Computed values

compound & space group & functional & result \\
\hline
PdAu$_{4}$In$_{2}$ & Cmmm & r²SCAN & mean Bader basin volume V$_{Bader}$ of Pd 17.1 Å³; mean Bader basin volume V$_{Bader}$ of Au 20.8 Å³; mean Bader basin volume V$_{Bader}$ of In 17.4 Å³ \\
Y8GeSe3S4 & R-3m & r²SCAN & mean Bader basin volume V$_{Bader}$ of Y 15.7 Å³; mean Bader basin volume V$_{Bader}$ of Ge 32.9 Å³; mean Bader basin volume V$_{Bader}$ of Se 31.3 Å³; mean Bader basin volume V$_{Bader}$ of S 27.8 Å³ \\
AcCuMgSe$_{3}$ & P2$_{1}$/m & r²SCAN & mean Bader basin volume V$_{Bader}$ of Cu 13.3 Å³; mean Bader basin volume V$_{Bader}$ of Mg 6.2 Å³; mean Bader basin volume V$_{Bader}$ of Ac 25.0 Å³; mean Bader basin volume V$_{Bader}$ of Se 33.5 Å³ \\
Gd$_{3}$In$_{5}$ & Cmcm & r²SCAN & mean Bader basin volume V$_{Bader}$ of Gd 20.7 Å³; mean Bader basin volume V$_{Bader}$ of In 29.7 Å³ \\
GeNb2O6 & C2/c & r²SCAN & mean Bader basin volume V$_{Bader}$ of Ge 17.2 Å³; mean Bader basin volume V$_{Bader}$ of Nb 9.2 Å³; mean Bader basin volume V$_{Bader}$ of O 13.1 Å³ \\
La$_{2}$Bi$_{7}$O$_{14}$ & P1 & r²SCAN & mean Bader basin volume V$_{Bader}$ of La 19.2 Å³; mean Bader basin volume V$_{Bader}$ of Bi 22.4 Å³; mean Bader basin volume V$_{Bader}$ of O 15.4 Å³ \\
FeCo$_{5}$In$_{4}$ & P4/mmm & r²SCAN & mean Bader basin volume V$_{Bader}$ of Fe 11.8 Å³; mean Bader basin volume V$_{Bader}$ of Co 13.4 Å³; mean Bader basin volume V$_{Bader}$ of In 16.1 Å³ \\
BaMgAuGa$_{2}$ & Imm2 & r²SCAN & mean Bader basin volume V$_{Bader}$ of Ba 26.7 Å³; mean Bader basin volume V$_{Bader}$ of Mg 7.7 Å³; mean Bader basin volume V$_{Bader}$ of Au 33.2 Å³; mean Bader basin volume V$_{Bader}$ of Ga 25.4 Å³ \\
Dy$_{3}$Si$_{3}$O$_{10}$F & P2$_{1}$/c & r²SCAN & mean Bader basin volume V$_{Bader}$ of Dy 13.3 Å³; mean Bader basin volume V$_{Bader}$ of Si 2.8 Å³; mean Bader basin volume V$_{Bader}$ of O 14.9 Å³; mean Bader basin volume V$_{Bader}$ of F 12.8 Å³ \\
Sr$_{3}$CoRhO$_{6}$ & C2/c & r2SCAN+U & mean Bader basin volume V$_{Bader}$ of Sr 15.8 Å³; mean Bader basin volume V$_{Bader}$ of Co 10.9 Å³; mean Bader basin volume V$_{Bader}$ of Rh 10.4 Å³; mean Bader basin volume V$_{Bader}$ of O 13.1 Å³ \\
GaSi$_{2}$Te$_{6}$ & C2/c & r2SCAN+rVV10 & mean Bader basin volume V$_{Bader}$ of Ga 18.2 Å³; mean Bader basin volume V$_{Bader}$ of Si 16.0 Å³; mean Bader basin volume V$_{Bader}$ of Te 40.4 Å³ \\
Cs$_{3}$MgSn$_{2}$Cl$_{9}$ & P$\bar{3}$m1 & r2SCAN+rVV10 & mean Bader basin volume V$_{Bader}$ of Cs 39.3 Å³; mean Bader basin volume V$_{Bader}$ of Mg 5.5 Å³; mean Bader basin volume V$_{Bader}$ of Sn 20.7 Å³; mean Bader basin volume V$_{Bader}$ of Cl 32.9 Å³ \\
LaNi$_{5}$Sn & P6$_{3}$/mmc & r²SCAN & mean Bader basin volume V$_{Bader}$ of La 18.9 Å³; mean Bader basin volume V$_{Bader}$ of Ni 13.0 Å³; mean Bader basin volume V$_{Bader}$ of Sn 19.2 Å³ \\
SrCuSbS$_{3}$ & Pbam & r²SCAN & mean Bader basin volume V$_{Bader}$ of Sr 19.0 Å³; mean Bader basin volume V$_{Bader}$ of Cu 13.6 Å³; mean Bader basin volume V$_{Bader}$ of Sb 25.7 Å³; mean Bader basin volume V$_{Bader}$ of S 27.7 Å³ \\
Ba2Ga(OH)7 & C2/c & r²SCAN & mean Bader basin volume V$_{Bader}$ of Ba 24.4 Å³; mean Bader basin volume V$_{Bader}$ of Ga 7.2 Å³; mean Bader basin volume V$_{Bader}$ of O 16.1 Å³; mean Bader basin volume V$_{Bader}$ of H 2.5 Å³ \\
BaNb$_{2}$O$_{3}$(PO$_{4}$)$_{2}$ & R$\bar{3}$c & r²SCAN & mean Bader basin volume V$_{Bader}$ of Ba 24.6 Å³; mean Bader basin volume V$_{Bader}$ of Nb 8.9 Å³; mean Bader basin volume V$_{Bader}$ of P 2.8 Å³; mean Bader basin volume V$_{Bader}$ of O 15.6 Å³ \\
Au$_{2}$ZnGa$_{8}$ & C2/m & r²SCAN & mean Bader basin volume V$_{Bader}$ of Au 24.1 Å³; mean Bader basin volume V$_{Bader}$ of Zn 13.2 Å³; mean Bader basin volume V$_{Bader}$ of Ga 18.1 Å³ \\
Sr$_{3}$ScAs$_{3}$ & Cmce & r2SCAN+rVV10 & mean Bader basin volume V$_{Bader}$ of Sr 21.5 Å³; mean Bader basin volume V$_{Bader}$ of Sc 12.1 Å³; mean Bader basin volume V$_{Bader}$ of As 45.2 Å³ \\
Zr3Ti & P63/mmc & r²SCAN & mean Bader basin volume V$_{Bader}$ of Zr 23.1 Å³; mean Bader basin volume V$_{Bader}$ of Ti 18.4 Å³ \\
Sc$_{6}$RuGa$_{2}$ & P$\bar{6}$2m & r²SCAN & mean Bader basin volume V$_{Bader}$ of Sc 13.4 Å³; mean Bader basin volume V$_{Bader}$ of Ru 38.0 Å³; mean Bader basin volume V$_{Bader}$ of Ga 34.1 Å³ \\